[rigid-ion Morse (force field)] orthorhombic SrAl2ZrO6 (Imm2): volume of the unit cell (20 atoms) = 210.3 Å³, volume per atom = 10.52 Å³
[PBE] Ruddlesden-Popper Sr2SnO4 (I4/mmm): volume of the unit cell (Z = 2) = 219.5 Å³
[r²SCAN] rhombohedral Pb2ZnTeO6 (R3): volume of the unit cell (hexagonal axes, Z = 3) = 388.8 Å³
[r²SCAN] orthorhombic Cu3AsS4 (Fmm2): volume of the unit cell = 579.0 Å³, number of formula units Z = 4
[HSE06] alpha-LiGaO2: volume of the unit cell (hexagonal axes) = 105.5 Å³, number of atoms in the cell = 12
[PET-MAD-S 1.6 (machine-learned potential)] hexagonal Pd2CuIn (P-6m2): volume of the unit cell = 71.38 Å³, number of formula units Z = 1, volume per atom = 17.85 Å³
[OFR2] tetragonal VW2 (I4/mmm): volume of the unit cell = 88.72 Å³, number of atoms in the cell = 6
[revPBE] cubic ScAl3N4 (P-43m): volume of the unit cell = 94.39 Å³, number of formula units Z = 1, volume per atom = 11.80 Å³
[vdW-DF-C09] cubic CsCdCl3 (Pm-3m): volume of the unit cell (Z = 1) = 142.1 Å³
[LDA] RbIO3 (Pmn21): volume of the unit cell (10 atoms) = 168.2 Å³
[r²SCAN+rVV10] trigonal PbTiS2Se2 (P3m1): volume of the unit cell (12 atoms) = 282.4 Å³
[AM05] LiYCu2P2 (P-3m1): volume of the unit cell (Z = 1) = 86.82 Å³
[HSE06+D3] ZnGaPS (R3m): volume of the unit cell (hexagonal axes) = 234.4 Å³, number of formula units Z = 3
[PBE] YPd2Bi (Fm-3m): volume of the unit cell = 335.4 Å³, number of formula units Z = 4
[HSEsol] MgAl2Se4 (P-3m1): volume of the unit cell (21 atoms) = 484.3 Å³
[PET-OMat-S (machine-learned potential)] tetragonal Hf4ZrNi5 (P4/mmm): volume of the unit cell (10 atoms) = 161.0 Å³, volume per atom = 16.10 Å³
[r²SCAN] orthorhombic Ba3Mg (Cmcm): volume of the unit cell = 843.0 Å³, number of formula units Z = 4
[r²SCAN] SnMo6S8 (R-3): volume of the unit cell (hexagonal axes) = 850.1 Å³, number of atoms in the cell = 45
[r²SCAN] monoclinic Dy2Si2O7 (C2/m): volume of the unit cell (22 atoms) = 288.9 Å³
[PET-OMat-S (machine-learned potential)] monoclinic PdNiSi2 (P21/m): volume of the unit cell (8 atoms) = 109.2 Å³
[SevenNet-0 (machine-learned potential)] cubic Pt2ReGa (Fm-3m): volume of the unit cell (Z = 4) = 251.9 Å³
[r²SCAN] orthorhombic LaCu5As3 (Cmcm): volume of the unit cell (Z = 4) = 591.1 Å³
[PET-OMat-S (machine-learned potential)] tetragonal Hf2ZrTiO8 (I-42m): volume of the unit cell = 267.7 Å³, number of formula units Z = 2
[MACE-MPA-0+D3(BJ) (machine-learned potential)] triclinic Sb2SeTe2 (P-1): volume of the unit cell (Z = 3) = 447.3 Å³
[r²SCAN] monoclinic CsCrO3Cl (P21/c): volume of the unit cell = 547.2 Å³, number of atoms in the cell = 24
[r²SCAN] tetragonal LaRhP (I41md): volume of the unit cell = 246.3 Å³, number of formula units Z = 4
[r²SCAN] tetragonal ScCoSn (P4/nmm): volume of the unit cell (6 atoms) = 115.6 Å³
[PBEsol] tetragonal SrAl2S4 (I422): volume of the unit cell = 318.8 Å³, number of atoms in the cell = 14
[r²SCAN] monoclinic Sr2Ti6O11N2 (Cm): volume of the unit cell (42 atoms) = 523.3 Å³
[PBEsol] orthorhombic PtSi (Pnma): volume of the unit cell = 119.1 Å³, number of atoms in the cell = 8, volume per atom = 14.89 Å³
[r²SCAN+rVV10] TeSe2 (C2/m): volume of the unit cell = 332.9 Å³, number of formula units Z = 4
[LDA] hexagonal HgTe (P63/mmc): volume of the unit cell = 129.1 Å³, number of atoms in the cell = 4